Simulation summary

Calculations on Ba2Pt3Ag (space group P63/mmc) with a learned potential, which relaxed it where DFT didn't yield a MLIP-relaxed volume of 21.43 Å³ per atom, a formation energy from geometry optimization with a machine learning interatomic potential alone of -0.596 eV atom⁻¹ and a ML-potential energy above competing phases at the potential's own optimised structure of 37 meV/atom.
With a learned potential, which relaxed it where DFT didn't, we obtain for CaY5P4 (space group R-3m, rhombohedral) a MLIP-relaxed volume of 26.16 Å³ per atom, a formation energy from geometry optimization with a machine learning interatomic potential alone of -1.434 eV atom⁻¹ and a ML-potential energy above competing phases at the potential's own optimised structure of 44 meV/atom.
Calculations on RbGd3Te3S2 (space group R3m, rhombohedral) with a learned potential, which relaxed it where DFT didn't yield a MLIP-relaxed volume of 31.27 Å³ per atom, a formation energy from geometry optimization with a machine learning interatomic potential alone of -1.827 eV atom⁻¹ and a ML-potential energy above competing phases at the potential's own optimised structure of 63 meV/atom.
Calculations on HfRuBe2 (space group Fm-3m, cubic) with a learned potential, which relaxed it where DFT didn't yield a MLIP-relaxed volume of 12.49 Å³ per atom, a formation energy from geometry optimization with a machine learning interatomic potential alone of -0.243 eV atom⁻¹ and a ML-potential energy above competing phases at the potential's own optimised structure of 326 meV/atom.
Calculations on CuFePO5 (space group C2/c, monoclinic) with a learned potential, which relaxed it where DFT didn't yield a MLIP-relaxed volume of 10.83 Å³ per atom, a formation energy from geometry optimization with a machine learning interatomic potential alone of -1.880 eV atom⁻¹ and a ML-potential energy above competing phases at the potential's own optimised structure of 17 meV/atom.